r2SCAN+rVV10 gives ZrNCl in R-3m an isochoric heat capacity (50 K) of 8.4 J/(mol K), an isochoric heat capacity (100 K) of 27.9 J/(mol K), an isochoric heat capacity (200 K) of 49.5 J/(mol K), an isochoric heat capacity (298 K) of 59.7 J/(mol K), an isochoric heat capacity (600 K) of 70.2 J/(mol K) and an isochoric heat capacity (1000 K) of 73.2 J/(mol K).
r2SCAN meta-GGA gives monoclinic SnNi₃Se₂S₂ in #5 an energy above hull of 109 meV/atom, a cohesive energy of 3.86 eV/atom, a states at Fermi level of 0.35 per eV per atom, an unenhanced Sommerfeld coefficient of 6.56 mJ/(mol K²), a density of 5.46 g/cm³ and a formation energy with spin-orbit coupling of -0.333 eV/atom.
r2SCAN meta-GGA predicts that monoclinic AlZn₈Cu₂ in #12 has an energy above hull of 79 meV/atom, a cohesive energy of 2.11 eV/atom, a states at Fermi level of 0.26 per eV per atom, an unenhanced Sommerfeld coefficient of 6.7 mJ/(mol K²) and a density of 7.44 g/cm³.
r2SCAN meta-GGA gives monoclinic Sn₂Ru₂CeLa in #8 an energy above hull of 0.0 meV/atom, a cohesive energy of 5.17 eV/atom, a states at Fermi level of 0.47 per eV per atom, an unenhanced Sommerfeld coefficient of 6.66 mJ/(mol K²), a density of 8.43 g/cm³ and a formation energy with spin-orbit coupling of -0.669 eV/atom.
r2SCAN meta-GGA predicts that NASICON-type Ti₂P₃O₁₂ has an isochoric heat capacity (50 K) of 42 J/(mol K), an isochoric heat capacity (100 K) of 114 J/(mol K), an isochoric heat capacity (200 K) of 221 J/(mol K), an isochoric heat capacity (298 K) of 282 J/(mol K), an isochoric heat capacity (600 K) of 369 J/(mol K) and an isochoric heat capacity (1000 K) of 401 J/(mol K).
PBEsol+DMFT gives trigonal Mo₂VPb₂Se₁₀ in #164 an electronic heat capacity coefficient γ of 27.88 mJ/(mol K²).
r2SCAN meta-GGA gives inverse Heusler NiFe₂Si a vibrational entropy (50 K) of 3.2 J/(mol K), a vibrational entropy (100 K) of 20.4 J/(mol K), a vibrational entropy (200 K) of 62.4 J/(mol K), a vibrational entropy (298 K) of 96.0 J/(mol K), a vibrational entropy (600 K) of 161.2 J/(mol K) and a vibrational entropy (1000 K) of 211.2 J/(mol K).
r2SCAN meta-GGA gives hexagonal HfScS₃ in #188 an energy above hull of 75 meV/atom, a cohesive energy of 5.77 eV/atom, a states at Fermi level of 0.21 per eV per atom, an unenhanced Sommerfeld coefficient of 2.50 mJ/(mol K²), a density of 4.95 g/cm³ and a formation energy with spin-orbit coupling of -1.915 eV/atom.
r2SCAN meta-GGA predicts that tetragonal AlInZn₂La in #119 has an energy above hull of 16 meV/atom, a cohesive energy of 3.07 eV/atom, a states at Fermi level of 0.29 per eV per atom, an unenhanced Sommerfeld coefficient of 3.40 mJ/(mol K²) and a density of 6.46 g/cm³.
r2SCAN meta-GGA predicts that hexagonal Ag₂Mg₃La in #191 has an energy above hull of 0.0 meV/atom, a cohesive energy of 2.70 eV/atom, a states at Fermi level of 0.63 per eV per atom, an unenhanced Sommerfeld coefficient of 8.88 mJ/(mol K²) and a density of 5.09 g/cm³.
r2SCAN meta-GGA gives triclinic Zn₇Au₄Cu in #2 an energy above hull of 37 meV/atom, a cohesive energy of 2.48 eV/atom, a states at Fermi level of 0.22 per eV per atom, an unenhanced Sommerfeld coefficient of 6.1 mJ/(mol K²), a density of 12.06 g/cm³ and a formation energy with spin-orbit coupling of -0.170 eV/atom.
PBEsol+DMFT gives tetragonal Pt₄MoW in #123 an electronic heat capacity coefficient γ of 9.204 mJ/(mol K²).